## amorphous Si4O5N2, O on N's site, mean over sites
HSE06 results
remark: this method failed its lab check in oxides; a learned potential made the glass; HSE06 spreads holes too much in silica
(+1/0) defect level above the top of the valence band: 3.04 eV
(+1/0) defect level below the bottom of the conduction band: 2.42 eV
(0/-1) defect level above the top of the valence band: 3.73 eV
(0/-1) defect level below the bottom of the conduction band: 1.73 eV

## Ga4O8Si (C2/m), point defect V_Ga, site 4i at 0.46 0 0.28
HSE06 results
(-2/-3) defect level above the top of the valence band: 2.34 eV
(-2/-3) defect level below the bottom of the conduction band: 2.26 eV

## α-quartz GeO2 (P3121), P on Ge's site next to a vacancy of O
PBE0 results
remark: P_Ge–v_O(0) is lower with its parts further apart
(+1/0) defect level above the top of the valence band: 5.10 eV
(0/-1) defect level above the top of the valence band: 5.31 eV

## BLi3O3 (P21/c), point defect F_O, site 4e at 0.47 0.14 0.4
r²SCAN with HSE06 band edges results
(+1/-1) defect level above the top of the valence band: 5.10 eV
(+1/-1) defect level below the bottom of the conduction band: 2.17 eV

## GeO6Ta2 (Cc), point defect Ge_i
r²SCAN with HSE06 band edges results
remark: further charges may be stable
(+4/+2) defect level above the top of the valence band: 1.42 eV
(+4/+2) defect level below the bottom of the conduction band: 1.88 eV
(+2/0) defect level above the top of the valence band: 3.00 eV

## AgIn2SbTe2 (Cmc21), point defect Sb_Te
DD-RSH-CAM results
(0/-1) defect level above the top of the valence band: 0.07 eV
(0/-1) defect level below the bottom of the conduction band: 0.48 eV

## monoclinic O2Zr (P21/c), Sc_Zr–Mg_Zr
HSE06 results
(-1/-3) defect level above the top of the valence band: 1.63 eV
(-1/-3) defect level below the bottom of the conduction band: 3.58 eV

## ordered Hf0.5Zr0.5O2 (P-1), point defect Zr_Hf
HSE06 results
(0/-1) defect level above the top of the valence band: 5.37 eV
(0/-1) defect level below the bottom of the conduction band: 0.05 eV

## As4Be2SiSn (I-4), point defect Si_Be, site 2a at 0 0 0
r²SCAN with HSE06 band edges results
remark: further charges may be stable
(+2/+1) defect level above the top of the valence band: 1.20 eV
(+2/+1) defect level below the bottom of the conduction band: 0.12 eV
(+1/0) defect level above the top of the valence band: 1.29 eV
(+1/0) defect level below the bottom of the conduction band: 0.03 eV

## stannite CdCu2SiTe4 (I-42m), point defect Cd_Cu
HSE06 results
(+1/0) defect level above the top of the valence band: 1.27 eV
(+1/0) defect level below the bottom of the conduction band: 0.02 eV

## Cd2Na14O9 (P-3), point defect Na_Cd
r²SCAN with HSE06 band edges results
remark: further charges may be stable
(0/-1) defect level above the top of the valence band: 1.55 eV
(0/-1) defect level below the bottom of the conduction band: 1.34 eV

## wurtzite AlN (P63mc), point defect Mn_i
DD-RSH-CAM results
(+1/0) defect level above the top of the valence band: 5.31 eV
(+1/0) defect level below the bottom of the conduction band: 1.16 eV

## Al2GaN3 (Cc), point defect Si_Ga
HSE06 results
(+1/0) defect level above the top of the valence band: 4.49 eV
(+1/0) defect level below the bottom of the conduction band: 0.07 eV

## Mg2Ga2SeS4 (P-3m1), Ga vacancy
r²SCAN+rVV10 with HSE06 band edges results
remark: further charges may be stable
(-2/-3) defect level above the top of the valence band: 0.92 eV
(-2/-3) defect level below the bottom of the conduction band: 0.42 eV

## CuGaTeS (Cc), V on Cu's site
HSE06 results
(+1/0) defect level above the top of the valence band: 1.42 eV
(+1/0) defect level below the bottom of the conduction band: 0.20 eV

## BaHf(PO4)2 (C2/m), Nb on Hf's site
DD-RSH-CAM results
(+1/0) defect level above the top of the valence band: 4.71 eV
(+1/0) defect level below the bottom of the conduction band: 4.64 eV
(0/-1) defect level above the top of the valence band: 6.23 eV
(0/-1) defect level below the bottom of the conduction band: 3.12 eV
(-1/-3) defect level above the top of the valence band: 8.20 eV
(-1/-3) defect level below the bottom of the conduction band: 1.14 eV

## CaLu2O4 (Pnma), Lu on Ca's site
HSE06 results
(+1/0) defect level above the top of the valence band: 5.04 eV
(+1/0) defect level below the bottom of the conduction band: 0.31 eV
(0/-1) defect level above the top of the valence band: 5.21 eV
(0/-1) defect level below the bottom of the conduction band: 0.14 eV

## InMg2N4P (Pmn21), point defect V_N, site 4b at 0.21 0.82 0.1
DD-RSH-CAM results
(+3/+2) defect level above the top of the valence band: 1.07 eV
(+3/+2) defect level below the bottom of the conduction band: 2.83 eV
(+2/+1) defect level above the top of the valence band: 1.13 eV
(+2/+1) defect level below the bottom of the conduction band: 2.78 eV
(+1/0) defect level above the top of the valence band: 2.95 eV
(+1/0) defect level below the bottom of the conduction band: 0.96 eV

## Bi2Si2O7 (C2/m), P on Si's site
DD-RSH-CAM results
remark: further charges may be stable
(+1/0) defect level above the top of the valence band: 3.87 eV
(+1/0) defect level below the bottom of the conduction band: 0.65 eV

## HfNb3O6 (R-3), Nb vacancy
HSE06 results
remark: further charges may be stable
(+1/0) defect level above the top of the valence band: 0.47 eV
(+1/0) defect level below the bottom of the conduction band: 1.54 eV
(0/-1) defect level above the top of the valence band: 0.96 eV
(0/-1) defect level below the bottom of the conduction band: 1.04 eV
(-1/-2) defect level above the top of the valence band: 1.43 eV
(-1/-2) defect level below the bottom of the conduction band: 0.58 eV

## AlBa3F9 (Pnma), point defect V_F, site 4c at 0.36 0.25 0.65
DD-RSH-CAM results
(+1/0) defect level above the top of the valence band: 9.43 eV
(+1/0) defect level below the bottom of the conduction band: 3.32 eV
(0/-1) defect level above the top of the valence band: 10.74 eV
(0/-1) defect level below the bottom of the conduction band: 2.01 eV

## ZnAlAsS (R3m), As vacancy
r²SCAN with HSE06 band edges results
remark: further charges may be stable
(+3/+1) defect level above the top of the valence band: 0.25 eV
(+3/+1) defect level below the bottom of the conduction band: 2.02 eV
(+1/-1) defect level above the top of the valence band: 1.22 eV
(+1/-1) defect level below the bottom of the conduction band: 1.05 eV

## Cl6Cs2LiSc (R-3m), point defect Mg_Sc, site 3a at 0 0 0
HSE06 results
remark: further charges may be stable
(+1/-1) defect level above the top of the valence band: 0.80 eV
(+1/-1) defect level below the bottom of the conduction band: 4.62 eV

## InO12P2STa (Cc), point defect Cl_O, site 4a at 0.44 0.45 0.36
HSE06 results
(+1/-1) defect level above the top of the valence band: 4.07 eV
(+1/-1) defect level below the bottom of the conduction band: 0.97 eV

## MgCdTe2 (Pmc21), Cd on Te's site, site 2a at 0 0.16 0.63
r²SCAN+rVV10 with HSE06 band edges results
(+2/+1) defect level above the top of the valence band: 1.12 eV
(+2/+1) defect level below the bottom of the conduction band: 1.29 eV
(+1/0) defect level above the top of the valence band: 1.26 eV
(+1/0) defect level below the bottom of the conduction band: 1.15 eV
(0/-1) defect level above the top of the valence band: 2.00 eV
(0/-1) defect level below the bottom of the conduction band: 0.41 eV

## CaO21P6Ta2 (C2/m), point defect Ta_Ca
r²SCAN with HSE06 band edges results
remark: further charges may be stable
(+3/+2) defect level above the top of the valence band: 3.32 eV
(+3/+2) defect level below the bottom of the conduction band: 1.50 eV

## Br3Cu3P4S3 (Pnma), point defect V_Cu, site 8d at 0.18 0.02 0.47
r²SCAN with HSE06 band edges results
remark: further charges may be stable
(0/-1) defect level above the top of the valence band: 0.03 eV
(0/-1) defect level below the bottom of the conduction band: 2.68 eV

## ordered Sc0.25Ga0.75N (Cm), point defect Mg_Ga, site 2a at 0.24 0 0.9
r²SCAN with HSE06 band edges results
(0/-1) defect level above the top of the valence band: 0.61 eV
(0/-1) defect level below the bottom of the conduction band: 2.77 eV

## AgCdCuSe4Si (I-4), point defect V_Cu
r²SCAN with HSE06 band edges results
(0/-1) defect level above the top of the valence band: 0.07 eV
(0/-1) defect level below the bottom of the conduction band: 1.30 eV

## CdGeO5Pt (C2/c), point defect Li_Cd
HSE06 results
remark: further charges may be stable
(0/-1) defect level above the top of the valence band: 0.56 eV
(0/-1) defect level below the bottom of the conduction band: 1.80 eV

## Cu2CdSiSeS3 (Cm), Pr on Cd's site
HSE06 results
remark: 4f levels left out
(+1/0) defect level above the top of the valence band: 2.06 eV
(+1/0) defect level below the bottom of the conduction band: 0.03 eV

## YZnAsO (P4/nmm), F on O's site
HSE06 results
(+1/0) defect level above the top of the valence band: 1.79 eV
(+1/0) defect level below the bottom of the conduction band: 0.00 eV